Computed values

ordered In₀.₅Ga₀.₅P₀.₅As₀.₅ (space group Pmc2₁)
functional: PET-OMat-S (machine-learned potential)
volume of the conventional unit cell: 200.0 Å³
number of atoms in the cell: 8

Ru₂PtAgAl₆ (space group Amm2)
functional: r²SCAN+rVV10
volume of the conventional unit cell: 283.8 Å³
number of atoms in the cell: 20